{"formula": "BaPaRhIr", "sg": "Pmmn", "xc": "r2SCAN", "magnetic moment per formula unit [μB]": 0.00}
{"formula": "Ag8Cu8Al16GeS31", "sg": "Cm", "xc": "r2SCANh", "magnetic moment [μB/formula unit]": 0.00}
{"formula": "Li3Y2PuTe6", "sg": "C2/m", "xc": "r2SCAN+rVV10", "total spin moment per formula unit [μB]": 0.00}
{"formula": "BaCaRe2N4", "sg": "P4/mmm", "xc": "r2SCAN", "net moment [μB/formula unit]": 0.00}
{"formula": "Ba4Mo5O15", "sg": "P4/m", "xc": "r2SCAN", "magnetic moment per formula unit [μB]": 0.00}
{"formula": "SrNiMn2", "sg": "R3m", "xc": "LAK", "remark": "not the ground state", "net moment [μB per formula unit]": 8.50}
{"formula": "wolframite nickel(II) tungstate", "xc": "PBEsol+SOC", "remark": "not the ground state", "net moment [μB/formula unit]": 2.00}
{"formula": "Y2MgAg3", "sg": "P-3m1", "xc": "r2SCAN", "total spin moment [μB per formula unit]": 0.00}
{"formula": "Li(NH3)Br", "sg": "P2_1/m", "xc": "r2SCAN+rVV10", "magnetic moment per formula unit [μB]": 0.00}
{"formula": "Ag2FePbS4", "sg": "Fmm2", "xc": "PBEsol", "net magnetic moment per formula unit [μB]": 0.00}
{"formula": "ScNb11N20", "sg": "Pm", "xc": "r2SCAN", "net moment per formula unit [μB]": 0.00}
{"formula": "LiMnSe2", "sg": "P-6m2", "xc": "PBE", "net magnetic moment [μB per formula unit]": 4.11}
{"formula": "Na4SiSe3S", "sg": "P2_1", "xc": "PBE", "magnetic moment [μB/formula unit]": 0.00}
{"formula": "Co3NiCu3Zn", "sg": "P-6m2", "xc": "PBEsol", "remark": "another spin order may be lower", "net magnetic moment per formula unit [μB]": 4.98}
{"formula": "Cr3Mo3CN5", "sg": "P3m1", "xc": "AM05", "remark": "another spin order may be lower", "magnetic moment per formula unit [μB]": 6.92}
{"formula": "Ag2MgSiSe4", "sg": "I-4", "xc": "HSEsol", "net moment [μB/formula unit]": 0.00}
{"formula": "CsCa2SmCu8Si6As2", "sg": "P4/mmm", "xc": "r2SCAN", "remark": "4f moments left out", "magnetic moment [μB per formula unit]": 0.00}
{"formula": "MgCo", "sg": "Fd-3m", "xc": "r2SCAN", "magnetic moment per formula unit [μB]": 1.6}
{"formula": "VZn3", "sg": "P4/mmm", "xc": "r2SCAN", "total spin moment [μB per formula unit]": 0.00}
{"formula": "Li2Cu5S5", "sg": "R-3m", "xc": "r2SCAN", "magnetic moment [μB per formula unit]": 0.00}
{"formula": "ScNi2Si3", "sg": "I4/mmm", "xc": "PBE", "net magnetic moment per formula unit [μB]": 0.00}
{"formula": "K2S3O6", "sg": "Pnma", "xc": "r2SCAN", "total magnetic moment [μB/formula unit]": 0.00}
{"formula": "LaIrRhO6", "sg": "P312", "xc": "optB88-vdW", "remark": "not the ground state", "total magnetic moment per formula unit [μB]": 2.12}
{"formula": "LaBiHfO6", "sg": "P312", "xc": "r2SCAN", "magnetic moment [μB/formula unit]": 0.00}